Computed values

Al3 Ga1 Mg1 Tc1 (P6_322)
functional: DFT (r2SCAN)
unit cell volume (Z = 2): 184.0 Å³
volume per atom: 15.33 Å³

Cu4 Si1 (I4/m)
functional: r²SCAN+rVV10
cell volume V (Z = 2): 114.5 Å³

Y2ScBiO6 (R3)
functional: DFT (PBE)
unit cell volume (hexagonal axes, 30 atoms): 439.1 Å³

delafossite palladium cobalt oxide (R-3m)
functional: r²SCAN+D4
cell volume V (hexagonal axes): 121.8 Å³
number of formula units Z: 3